Simulation summary

RbSi₃As₃ (Pbam) | r²SCAN+rVV10 shifted to the HSE06 gap | calculated offset of the absorption onset above the band gap: 0.07 eV | direct optical absorption onset E_onset at 10 μm⁻¹: 2.56 eV | α_dir(589 nm): 1.4 per μm | η_max of an ideal 0.5 μm thick solar cell (direct transitions only): 19.6 %
Tb₂PmNa₃Te₆ (C2/m) | r²SCAN+rVV10 shifted to the HSE06 gap (remark: 4f levels left out) | calculated offset of the absorption onset above the band gap: 1.05 eV | direct optical absorption onset E_onset at 10 μm⁻¹: 2.86 eV | α_dir(589 nm): 0.00 per μm | η_max of an ideal 0.5 μm thick solar cell (direct transitions only): 4.4 %
Ag5(BF4)F4 (I-4) | r²SCAN shifted to the HSE06 gap | calculated offset of the absorption onset above the band gap: 0.25 eV | direct optical absorption onset E_onset at 10 μm⁻¹: 5.04 eV | α_dir(589 nm): 0.00 per μm | η_max of an ideal 0.5 μm thick solar cell (direct transitions only): 7.6 %
BaCaFe4O7 (Cc) | r²SCAN+U shifted to the HSE06 gap | calculated offset of the absorption onset above the band gap: 0.05 eV | direct optical absorption onset E_onset at 10 μm⁻¹: 3.79 eV | α_dir(589 nm): 0.00 per μm | η_max of an ideal 0.5 μm thick solar cell (direct transitions only): 12.8 %
PdBa₂H₆ (Cmce) | r²SCAN shifted to the HSE06 gap | calculated offset of the absorption onset above the band gap: 0.04 eV | direct optical absorption onset E_onset at 10 μm⁻¹: 2.63 eV | α_dir(589 nm): 0.00 per μm | η_max of an ideal 0.5 μm thick solar cell (direct transitions only): 11.2 %
IrCo₃Sb₁₂ (R-3) | r²SCAN shifted to the HSE06 gap | calculated offset of the absorption onset above the band gap: 0.26 eV | direct optical absorption onset E_onset at 10 μm⁻¹: 1.63 eV | α_dir(589 nm): 44 per μm | η_max of an ideal 0.5 μm thick solar cell (direct transitions only): 13.4 %
matlockite-type PbIF | r²SCAN+rVV10 shifted to the HSE06 gap | calculated offset of the absorption onset above the band gap: 0.99 eV | direct optical absorption onset E_onset at 10 μm⁻¹: 3.93 eV | α_dir(589 nm): 0.00 per μm | η_max of an ideal 0.5 μm thick solar cell (direct transitions only): 0.9 %
CeSrAs₂ (P6₃/mmc) | r²SCAN+rVV10 shifted to the HSE06 gap | calculated offset of the absorption onset above the band gap: 0.28 eV | direct optical absorption onset E_onset at 10 μm⁻¹: 1.49 eV | α_dir(589 nm): 55 per μm | η_max of an ideal 0.5 μm thick solar cell (direct transitions only): 25.6 %
Pr₄K₂O₂Cl₉ (P2₁/m) | r²SCAN+rVV10 shifted to the HSE06 gap (remark: 4f levels left out) | calculated offset of the absorption onset above the band gap: 0.12 eV | direct optical absorption onset E_onset at 10 μm⁻¹: 2.30 eV | α_dir(589 nm): 5.2 per μm | η_max of an ideal 0.5 μm thick solar cell (direct transitions only): 27.5 %
Rb2TlVSe4 (I-42m) | r²SCAN+rVV10 shifted to the HSE06 gap | calculated offset of the absorption onset above the band gap: 0.14 eV | direct optical absorption onset E_onset at 10 μm⁻¹: 2.52 eV | α_dir(589 nm): 0.00 per μm | η_max of an ideal 0.5 μm thick solar cell (direct transitions only): 14.2 %
Bi₂Ba₆SbAs (P2₁/c) | r²SCAN+rVV10 shifted to the HSE06 gap | calculated offset of the absorption onset above the band gap: 0.14 eV | direct optical absorption onset E_onset at 10 μm⁻¹: 1.86 eV | α_dir(589 nm): 26 per μm | η_max of an ideal 0.5 μm thick solar cell (direct transitions only): 28.7 %
C₁₁H₁₁N₅O₅ (P-1) | r²SCAN+rVV10 shifted to the HSE06 gap | calculated offset of the absorption onset above the band gap: 0.14 eV | direct optical absorption onset E_onset at 10 μm⁻¹: 3.84 eV | α_dir(589 nm): 0.00 per μm | η_max of an ideal 0.5 μm thick solar cell (direct transitions only): 8.2 %
CsAt₂F (P4/mmm) | r²SCAN shifted to the HSE06 gap + spin-orbit coupling | calculated offset of the absorption onset above the band gap: 0.51 eV | direct optical absorption onset E_onset at 10 μm⁻¹: 2.52 eV | η_max of an ideal 0.5 μm thick solar cell (direct transitions only): 22.7 %
UCe₂Li₃S₆ (C2/m) | r²SCAN shifted to the HSE06 gap | calculated offset of the absorption onset above the band gap: 0.00 eV | direct optical absorption onset E_onset at 10 μm⁻¹: 1.12 eV | α_dir(589 nm): 8.9 per μm | η_max of an ideal 0.5 μm thick solar cell (direct transitions only): 30.8 %
IrAgK₂Br₆ (R-3) | r²SCAN+rVV10 shifted to the HSE06 gap | calculated offset of the absorption onset above the band gap: 0.30 eV | direct optical absorption onset E_onset at 10 μm⁻¹: 3.34 eV | α_dir(589 nm): 0.00 per μm | η_max of an ideal 0.5 μm thick solar cell (direct transitions only): 11.9 %
FrLi2Bi (Pmmn) | r²SCAN shifted to the HSE06 gap + spin-orbit coupling | calculated offset of the absorption onset above the band gap: 0.27 eV | direct optical absorption onset E_onset at 10 μm⁻¹: 1.90 eV | α_dir(589 nm): 15 per μm | η_max of an ideal 0.5 μm thick solar cell (direct transitions only): 3.9 %